Computed values

compound, space group, method, remark, result
CrNi2Pt3, Cmmm, DFT-r2SCAN, -, log-log slope of magnetic moment versus volume 2.02; bulk modulus B 204 GPa
niobium ditelluride, Fmm2, r²SCAN+rVV10, -, log-log slope of magnetic moment versus volume 2.09; bulk modulus B 23.4 GPa
MgVZn₆, P4/mmm, DFT-r2SCAN, -, log-log slope of magnetic moment versus volume 1.09; bulk modulus B 86.0 GPa
CrCo₂Ni₆, Fmmm, DFT-r2SCAN, -, log-log slope of magnetic moment versus volume 1.27; bulk modulus B 198 GPa
Cr6AlSi, Pm-3, DFT-r2SCAN, -, log-log slope of magnetic moment versus volume 4.02; bulk modulus B 83.5 GPa
Y₂FeIrO₇, Imma, r²SCAN+U, -, log-log slope of magnetic moment versus volume 0.45; bulk modulus B 191 GPa
Ti₃VFe₄, P4/mmm, DFT-r2SCAN, -, log-log slope of magnetic moment versus volume 3.08; bulk modulus B 106 GPa
CePtGa3, I4mm, DFT-r2SCAN, -, log-log slope of magnetic moment versus volume 1.03; bulk modulus B 93.8 GPa
Ba₂Ni, C2/m, r²SCAN+rVV10, -, log-log slope of magnetic moment versus volume -0.08; bulk modulus B 10.8 GPa
Zr₂RuAl₃, P6₃/mmc, DFT-r2SCAN, -, log-log slope of magnetic moment versus volume 1.48; bulk modulus B 145 GPa
Cr₆GaAs, R3̄, DFT-r2SCAN, -, log-log slope of magnetic moment versus volume 0.95; bulk modulus B 86.9 GPa
Mn₅Sb₄, I4/m, DFT-r2SCAN, -, log-log slope of magnetic moment versus volume 0.44; bulk modulus B 40.4 GPa
Ba₃Rh₂Au₂, C2/m, DFT-r2SCAN, -, log-log slope of magnetic moment versus volume 1.80; bulk modulus B 39.6 GPa
Ca8N5, F-43m, DFT-r2SCAN, -, log-log slope of magnetic moment versus volume 0.26; bulk modulus B 57.7 GPa
YFeRu, Imma, DFT-r2SCAN, -, log-log slope of magnetic moment versus volume 1.18; bulk modulus B 129 GPa
FeRhSi, P4/nmm, DFT-r2SCAN, -, log-log slope of magnetic moment versus volume 0.55; bulk modulus B 212 GPa
CuRhO₃, Cmmm, DFT-r2SCAN, -, log-log slope of magnetic moment versus volume 2.97
CoNi3Ga4, I4/mmm, DFT-r2SCAN, -, log-log slope of magnetic moment versus volume 1.11; bulk modulus B 172 GPa
Gd4Hf3O12, P-1, DFT-r2SCAN, -, log-log slope of magnetic moment versus volume 0.02; bulk modulus B 170 GPa
YSc₅Ga₃, P6₃/mcm, DFT-r2SCAN, -, log-log slope of magnetic moment versus volume 0.30; bulk modulus B 71.4 GPa
Fe4Rh5Cu, P4/mmm, DFT-r2SCAN, -, log-log slope of magnetic moment versus volume 0.26; bulk modulus B 213 GPa
Cu₂RhO₂(SeO₄), C2/c, DFT-r2SCAN, -, log-log slope of magnetic moment versus volume 0.38; bulk modulus B 136 GPa
NbVCu, P2₁/m, DFT-r2SCAN, -, log-log slope of magnetic moment versus volume 7.76; bulk modulus B 162 GPa
NdCo₂In, Pmma, DFT-r2SCAN, 4f moments left out, log-log slope of magnetic moment versus volume 0.79; bulk modulus B 80.6 GPa